WCo<sub>2</sub>Ni (space group I4/mmm); r²SCAN+rVV10; computed E<sub>g</sub>: 0.0 eV
Cs<sub>2</sub>La<sub>2</sub>ZrSe<sub>6</sub> (space group C2/m); r²SCAN+rVV10; Cs 5p orbital occupancy per atom: 6.0; VBM-referenced center of mass of the occupied Cs 5p partial DOS: -7.98 eV; La 5d orbital occupancy per atom: 1.8; La 4f orbital occupancy per atom: 0.2; VBM-referenced center of mass of the occupied La 4f partial DOS: -0.75 eV; Zr 4d orbital occupancy per atom: 2.5
La5Ru3In2 (space group I213); DFT-r2SCAN; unscreened Drude plasma frequency ħω_p: 1.58 eV; lowest volume plasmon energy E<sub>p</sub>: 11.09 eV; solar absorptance of an opaque sample: 44 %; fraction of daylight transmitted by a 10-nm-thick film: 18 %; average interband contribution to Im(ε) in the 800–2500 nm range: 34
ZrSnF6 (space group P2/c); PBE0; computed E<sub>g</sub>: 5.7 eV
Zn<sub>3</sub>STe<sub>2</sub> (space group P6<sub>3</sub>mc); DFT (LDA); volume per atom: 24 Å³ per atom
Ta<sub>2</sub>Pd<sub>3</sub>Se<sub>8</sub> (space group Pbam), As on the Se site, 4g site at (0.03, 0.84, 0), under growth conditions most favorable to the defect; r²SCAN with HSE06 band edges; defect formation energy at the valence band maximum (q = +1): 1.52 eV; defect formation energy at the valence band maximum (q = 0): 1.25 eV; defect formation energy at the valence band maximum (q = -1): 1.74 eV
Ti2GaN (space group Cmcm), (001) surface; DFT-r2SCAN; electron work function: 3.7 eV
Cs<sub>3</sub>Pb<sub>2</sub>I<sub>3</sub>Br<sub>4</sub> (space group Immm); r²SCAN+rVV10; VBM-referenced center of mass of the occupied I 5p partial DOS: -1.79 eV; Br 4p orbital occupancy per atom: 5.6; VBM-referenced center of mass of the occupied Br 4p partial DOS: -2.07 eV
Na<sub>3</sub>AsSO<sub>3</sub>·7H<sub>2</sub>O (space group P2<sub>1</sub>); r²SCAN shifted to the HSE06 gap; refractive index n for 589 nm light polarised at 35° to the c axis: 1.55; 589 nm refractive index along an indicatrix axis inclined at 33° to a: 1.57; refractive index for 589 nm light polarised parallel to the b-axis: 1.62
Cs<sub>6</sub>Ti<sub>2</sub>O<sub>7</sub> (space group P2<sub>1</sub>/c); DFT-r2SCAN; enthalpy of formation: -2.4 eV atom⁻¹
Fe<sub>3</sub>Pd (space group Fm-3m); DFT-r2SCAN; total magnetic moment per atom: 2.3 μB/atom
1T-ZrSe<sub>2</sub>; BLYP (remark: it relaxed far from the starting structure; the highest polar mode's); zone-center transverse-optic mode frequency ω<sub>TO</sub>: 232 cm^-1
glassy Ge<sub>31</sub>In<sub>12</sub>Se<sub>44</sub>Si<sub>13</sub>; r²SCAN+rVV10 (remark: a learned potential made the glass; this method failed its lab check; its conductivities tend to be low); harmonic Allen-Feldman heat conductivity at 300 K: 0.206 W/m-K; 300 K thermal diffusivity: 0.140 mm²/s
Rb3Sr(BO3)2 (space group P-3m1); DFT-r2SCAN (remark: elastically unstable); density: 3.61 g/cm³
Nb<sub>3</sub>Ge (space group P4<sub>2</sub>/n); DFT-r2SCAN; average formation energy E<sub>f</sub> for a vacancy set: 2.56 eV
Na2LiAlF6 (space group P21/c), at 300 K; DFT-r2SCAN; phonon frequency at which cumulative κ<sub>lat</sub> reaches 50% of the total: 67 cm^-1; phonon frequency at which cumulative κ<sub>lat</sub> reaches 90% of the total: 303 cm^-1
SrAg<sub>15</sub>CuCd<sub>7</sub>Ge<sub>8</sub>Se<sub>32</sub> (space group P1); HSEsol; density: 5.73 g/cm³
WMo<sub>3</sub>Se<sub>8</sub> (space group P-6m2), -3% biaxial strain in (0001), no Poisson relaxation; MGGAC; computed E<sub>g</sub>: 1.2 eV
W<sub>3</sub>MoSe<sub>2</sub>S<sub>6</sub> (space group P3m1); r²SCAN+rVV10 and r²SCAN; dimensionless Fröhlich hole–phonon coupling constant: 0.010; polaron binding energy for holes: 0.35 meV; effective mass of the hole polaron: 0.75 m_e
Hf<sub>15</sub>SiO<sub>32</sub> (space group P1); DFT-r2SCAN; 11 component of the elastic stiffness tensor in Voigt notation: 351 GPa; 12 component of the elastic stiffness tensor in Voigt notation: 160 GPa; 13 component of the elastic stiffness tensor in Voigt notation: 137 GPa; 22 component of the elastic stiffness tensor in Voigt notation: 266 GPa; 23 component of the elastic stiffness tensor in Voigt notation: 111 GPa; 33 component of the elastic stiffness tensor in Voigt notation: 375 GPa
BaZnOSe (space group P6<sub>3</sub>mc); PBEsol+U; computed smallest valence-to-conduction band gap at the same k-point: 2.060 eV
Cu<sub>2</sub>BeSiTe<sub>4</sub> (space group I-42m); r²SCAN+rVV10 with HSE06 band edges; p-type pinning energy E<sub>pin</sub>(p) − E<sub>VBM</sub>: -0.24 eV; n-type pinning energy below the conduction band minimum: 0.70 eV
m-ZrO<sub>2</sub>, complex formed by Hf on the Zr site and Sc on the Zr site; PBE0; metastable (2+/+) level relative to the valence band maximum: 0.61 eV; metastable (+/0) level relative to the valence band maximum: 0.62 eV
BaRu2Ge2 (space group Fddd); vdW-DF-cx; DOS within ~0.2 eV of E<sub>F</sub>: 0.298 states/eV per atom
MnPtNi<sub>6</sub> (space group P4/mmm), periodic 1/1 multilayer; PBEsol+DMFT; largest paramagnetic-state d-shell local moment at long times: 3.430 μ_B; maximum equal-time d-shell moment: 3.613 μ_B
InTeCl (010) surface (space group P2<sub>1</sub>/c), top layer Cl, then In; r²SCAN+rVV10; perpendicular relaxation of the outermost chlorine atoms away from the slab's central plane: 0.58 Å
Cu<sub>3</sub>Nb<sub>2</sub>O<sub>8</sub> (001) surface (space group P-1), d<sub>slab</sub> = 5.8 Å; DFT-r2SCAN (remark: not the ground state); conduction band minimum below the vacuum level: 6.1 eV
Ba<sub>2</sub>Bi<sub>2</sub>O<sub>7</sub> (space group Imma), Cs on the Ba site (site 2 of 2), 1/8 substitution; r²SCAN+SOC; substitutional energy: 5.3 eV
wurtzite-derived Zn<sub>2</sub>PN<sub>3</sub>; DFT-r2SCAN; r2SCAN Boltzmann-transport lattice thermal conductivity κ<sub>l</sub> along the best-conducting direction at 300 K: 33.59 W/m-K; lattice thermal conductivity enhancement on isotopic purification at 300 K (r2SCAN): 4.7 %
In<sub>3</sub>AlP<sub>3</sub>As (space group Pmm2); DFT-PBEsol; wavenumber of the lowest-lying optical phonon at the Brillouin zone centre (negative if imaginary): 54.06 cm^-1
CoRh<sub>2</sub>Pt<sub>9</sub> (space group P4/mmm); DFT-r2SCAN (remark: metallic, and in good metals electrons carry most of the heat); Pugh's ratio B/G: 2.94; longitudinal elastic wave velocity (v<sub>l</sub>): 4.44 km/s; transverse speed of sound: 2.15 km/s; average sound speed v<sub>avg</sub>: 2.41 km/s; θ<sub>D</sub>: 293 K; minimum lattice thermal conductivity: 0.81 W/m-K
Ac(100)/CoS<sub>2</sub>(100) stack; r²SCAN+rVV10; work of separation: 2.88 J/m^2; shortest distance across the interface: 2.75 Å; V<sub>CPD</sub>: -2.02 eV